crystal  symmetry  theory  result
Ni2Mg3Sc2  Cmmm  r²SCAN  conventional cell volume (14 atoms) 268.0 Å³
Ni3Zr2Si4  Cmce  r²SCAN  volume of the conventional unit cell 486.7 Å³; number of formula units Z 4; volume per atom 13.52 Å³
delafossite palladium cobaltate  R-3m  BLYP  cell volume (hexagonal axes) 132.2 Å³; number of formula units Z 3
NaSb2F7·H2O  P21/c  r²SCAN  unit cell volume (52 atoms) 678.6 Å³
rock salt hafnium nitride  -  GGA-PBE  unit cell volume 94.23 Å³; number of atoms in the cell 8
WTaS3Se  P3m1  PBE+D3(BJ)  unit-cell volume 112.4 Å³; number of formula units Z 1; volume per atom 18.73 Å³
orthorhombic indium vanadate  -  PBE0  cell volume V (Z = 4) 326.4 Å³
PtSnS2Se2  P-6m2  LDA  volume of the unit cell (Z = 1) 123.9 Å³; volume per atom 20.66 Å³
SnLaF5  C2/c  r²SCAN  volume of the conventional unit cell 596.1 Å³; number of atoms in the cell 28; volume per atom 21.29 Å³
Sc2BO  P-3m1  r²SCAN  volume of the conventional unit cell 98.24 Å³; number of formula units Z 2
C48H20Cl4  P-1  r2SCAN+rVV10  cell volume 738.0 Å³; number of formula units Z 1
Nb3Ti3Sb2  R32  r2SCAN+rVV10  unit cell volume (hexagonal axes, 24 atoms) 427.9 Å³
zinc aluminate spinel  Fd-3m  GGA-PBEsol  cell volume V (56 atoms) 529.8 Å³
Ta2NbC3  I4/mmm  PET-OMAD-S (machine-learned potential)  conventional cell volume (Z = 2) 131.7 Å³; volume per atom 10.97 Å³
ScNi2Pt2Au  Imm2  PET-MAD-S 1.6 (machine-learned potential)  unit cell volume 180.4 Å³; number of atoms in the cell 12; volume per atom 15.03 Å³
K2HfF4Cl2  C2/m  PET-MAD-S 1.6 (machine-learned potential)  unit-cell volume (Z = 2) 365.6 Å³